Calculated properties

r2SCAN+rVV10 gives CuZnMnVSe₄ (I4̄, tetragonal) a magnetic moment of 7.00 μB/formula unit.
r2SCAN+U predicts that SrFeP₂O₇ (P2₁/c, monoclinic) has a magnetic moment of 0.00 μB/formula unit.